Ga5Ir2 (C2/c, No. 15)
functional: r²SCAN
mean Bader basin volume (Ir): 21.6 Å³
mean Bader basin volume (Ga): 14.0 Å³

Nb2SrBa3O9 (P-3m1, No. 164)
functional: HSE06+BSE
binding energy of the lowest direct exciton: 0.733 eV
energy of the lowest bright exciton: 3.958 eV
refractive index at 589 nm with excitons: 2.204

TiGdNaO4 (Pbcm, No. 57)
functional: r2SCAN+U
volume: 12.7 Å³ per atom

AlZn2Au4Ag (R-3m, No. 166)
functional: r²SCAN
mean interband ε2 from 800 to 2500 nm: 21

Li7N2Cl (R-3m)
functional: r²SCAN
quadrupole coupling size (Cl): 1.74 MHz
highest NQR line (Cl): 0.872 MHz

Ga5InLa12 (Immm, No. 71)
functional: r²SCAN
volume: 32.4 Å³ per atom

I-42d CuInS2(110) on F-43m TiPtSn(110)
functional: r2SCAN+rVV10
work of separation: 1.84 J/m²
shortest distance across: 2.27 Å
interface dipole: 0.359 eV

TiAl2BaO6 (R3, No. 146), R3-type order, 67% pairs of dissimilar atoms
functional: HSE
formation energy: -3.18 eV per atom

VUCl6 (C2/m, No. 12)
functional: r2SCAN+U+rVV10
largest spin moment within a sphere: 2.41 μB

SnSr3Te4 (P4/mmm, No. 123)
functional: r2SCAN+rVV10
mean Bader basin volume (Sr): 20.3 Å³
mean Bader basin volume (Sn): 27.9 Å³
mean Bader basin volume (Te): 49.5 Å³

MnGeO (P1, No. 1)
functional: r²SCAN
plasma frequency: 3.29 eV
rms Fermi velocity: 5.37 ×10⁵ m/s
resistivity times mean free path: 27.3 ×10⁻¹⁶ Ω m²
lowest plasma frequency: 0.84 eV
highest plasma frequency: 4.84 eV
resistivity times mean free path along best axis: 13.1 ×10⁻¹⁶ Ω m²

AlNb3P6O24 (R3, No. 146)
functional: r2SCAN shifted to the HSE06 gap
onset of direct absorption at 1 per μm: 4.58 eV
calculated onset above band gap: 0.08 eV
onset of direct absorption at 10 per μm: 4.68 eV
direct absorption at 589 nm: 0.00 per μm
efficiency of an ideal solar cell 0.5 μm thick by direct absorption: 0.0 %

Sr2CaPt4Sn3 (P-4m2)
functional: r²SCAN
unscreened plasma energy of free electrons: 3.84 eV
least unscreened plasma energy over polarisations: 3.04 eV
lowest plasmon: 11.97 eV
plasmonic quality −ε1/ε2 at 633 nm: 0.21
sunlight absorbed by an opaque piece: 42 %
daylight through a 10 nm film: 41 %

Tl2AgPdF6 (I4/m)
functional: HSE
calculated least direct gap: 0.77 eV

scheelite lutetium lithium fluoride
functional: HSE
calculated least direct gap: 10.13 eV
calculated band gap with spin-orbit coupling: 10.02 eV
calculated least direct gap with spin-orbit coupling: 10.05 eV
measured: band gap 10.4 eV (scheelite, single crystal)

Rh2FeSn (I4/mmm)
functional: r²SCAN
absorption of a small sphere in water (400 to 700 nm): 12 μm²/μm³
absorption of a small sphere in water (700 to 1350 nm): 5.4 μm²/μm³

W2Ag3Na3O6F6 (R-3, No. 148), interstitial H
functional: HSE
transition level above valence band (+1/0): 2.71 eV
transition level below conduction band (+1/0): 1.31 eV
transition level above valence band (0/-1): 2.76 eV
transition level below conduction band (0/-1): 1.26 eV

TlNa5S4 (P2_1/m, No. 11)
functional: r²SCAN
energy above hull: 0.0 meV/atom
cohesive energy: 3.01 eV/atom
density: 3.16 g/cm³
formation energy with spin-orbit coupling: -1.077 eV/atom

BaBAsO5 (P3_121, No. 152)
functional: r²SCAN
vibrational free energy (50 K): 85 meV/atom
vibrational free energy (100 K): 83 meV/atom
vibrational free energy (200 K): 73 meV/atom
vibrational free energy (298 K): 57 meV/atom
vibrational free energy (600 K): -26 meV/atom
vibrational free energy (1000 K): -187 meV/atom

gamma-Sr2GeSe4
functional: r²SCAN
magnetic moment: 0.00 μB per atom

A15 V3Pt (Pm-3n)
functional: r²SCAN
interband ε2 (3 eV): 16
interband ε2 (5 eV): 8.8

TiPd2Sb (P4/mmm, No. 123)
functional: r²SCAN
volume: 16.6 Å³ per atom

PrB6 (Pm-3m)
functional: BEEF-vdW
lattice constant a: 4.145 Å
measured: a = 4.135 Å (CaB6 type, single crystal, X-ray diffraction)

Ir2YB2 (Fddd, No. 70)
functional: r²SCAN
states at Fermi level with spin-orbit coupling: 0.42 per eV per atom
cohesive energy with spin-orbit coupling: 6.68 eV/atom